Rb2KTbF6 [P21/c, No. 14]; r²SCAN; conduction-band density-of-states effective mass 0.54 m0; conduction band effective density of states Nc at 300 K 9.9e+18 per cm³; E_CB2 − E_CB1 1.72 eV; hole effective mass mp* 48 m0; density of states effective mass of holes 33 m0; 300 K effective density of valence-band states NV 4.8e+21 per cm³
Fr2NaGa3F12 [R-3m, No. 166]; r²SCAN; conduction-band density-of-states effective mass 0.48 m0; conduction band effective density of states Nc at 300 K 8.4e+18 per cm³; E_CB2 − E_CB1 3.31 eV; hole effective mass mp* 16 m0; density of states effective mass of holes 25 m0; 300 K effective density of valence-band states NV 3e+21 per cm³